Simulation summary

Task: estimate the DFT-HSE06 result for TaNb3AsBi3 (Pmm2).
Answer: unit cell volume (8 atoms) 169.7 Å³

Task: estimate the DFT-r2SCAN result for Co2 Ru1 V1 (Cmcm).
Answer: unit cell volume 189.0 Å³ and number of atoms in the cell 16

Q: What does DFT-r2SCAN give for ordered Sn0.5Si2.5P4 (Pm) (remark: doubtful: the cells may differ in a second way, such as a distortion that only some of them made, so their differences needn't come from the stated change)?
A: The unit cell volume is 318.2 Å³, the number of atoms in the cell is 14 and the volume per atom is 22.73 Å³.

Q: What does PET-OMAD-S (machine-learned potential) give for In7GaN8 (P3m1)?
A: The unit cell volume (16 atoms) is 240.3 Å³.

Q: What does EAM (force field) give for Mo1 Pb2 (P6422)?
A: The unit cell volume (Z = 3) is 229.3 Å³.

Task: estimate the rVV10 result for ZnAsS3 (C2/m).
Answer: unit cell volume 431.5 Å³ and number of atoms in the cell 20

Q: What does DFT-PBEsol give for Ga2 Zn3 (R-3m)?
A: The unit cell volume (hexagonal axes) is 246.1 Å³ and the number of atoms in the cell is 15.

Task: estimate the PET-OMat-S (machine-learned potential) result for C2 Na2 Pt1 (P-3m1).
Answer: unit cell volume 93.42 Å³ and number of atoms in the cell 5

Task: estimate the DFT-r2SCAN result for La3 P1 S3 (R3c).
Answer: unit cell volume (hexagonal axes, 42 atoms) 1027 Å³

Task: estimate the PET-OMAD-S (machine-learned potential) result for Ga1 Si1 Ta2 (P63/mmc).
Answer: unit cell volume 137.0 Å³ and number of formula units Z 2

Q: What does DFT-r2SCAN give for Ga1 Mg4 Ni1 (I4/mcm)?
A: The unit cell volume is 448.1 Å³, the number of formula units Z is 4 and the volume per atom is 18.67 Å³.

Task: estimate the PET-OMAD-S (machine-learned potential) result for HgTlAlTe4 (I-4).
Answer: unit cell volume 462.2 Å³, number of atoms in the cell 14 and volume per atom 33.02 Å³

Task: estimate the DFT-PBEsol result for In1 Ir1 Mg1 Zr1 (F-43m).
Answer: unit cell volume (16 atoms) 281.5 Å³

Task: estimate the r²SCAN+rVV10 result for La1 Pt1 Rh3 Sb1 Te3 Y3 (R3m).
Answer: unit cell volume (hexagonal axes, 36 atoms) 850.7 Å³ and volume per atom 23.63 Å³

Task: estimate the DFT-PBEsol result for Br2 Cr1 (P42/mnm) (remark: doubtful: it relaxed to a cell whose proportions differ from the given one's by over 8%).
Answer: unit cell volume (Z = 2) 150.0 Å³

Q: What does SevenNet-0 (machine-learned potential) give for As1 Cu1 Pb1 S4 (C2) (remark: doubtful: it relaxed to a cell whose proportions differ from the given one's by over 8%)?
A: The unit cell volume (Z = 6) is 1040 Å³ and the volume per atom is 24.76 Å³.

Q: What does WC give for Cu2 Ge1 Hg1 S2 Te2 (Fmm2)?
A: The unit cell volume (32 atoms) is 755.7 Å³.

Q: What does GFN1-xTB (tight binding) give for wurtzite AlP?
A: The unit cell volume (Z = 2) is 86.02 Å³.

Task: estimate the DFT (LDA) result for I2 La1 (Fm-3m).
Answer: unit cell volume (12 atoms) 439.9 Å³

Task: estimate the DFT-PBEsol result for YPd (Pnma) (remark: doubtful).
Answer: unit cell volume (Z = 4) 172.2 Å³

Q: What does DFT-PBE give for As3 Pd2 Ru1 V3 (Cm)?
A: The unit cell volume (Z = 4) is 547.9 Å³.

Task: estimate the DFT-r2SCAN result for Be2 Ru1 Si1 (Fm-3m).
Answer: unit cell volume 165.1 Å³ and number of atoms in the cell 16

Q: What does HSE12 give for Bi1 Li1 Sr1 (P4/nmm)?
A: The unit cell volume is 175.2 Å³ and the number of atoms in the cell is 6.

Task: estimate the PET-OMAD-S (machine-learned potential) result for W2MoGe2Si4 (Fmm2).
Answer: unit cell volume 499.0 Å³ and number of atoms in the cell 36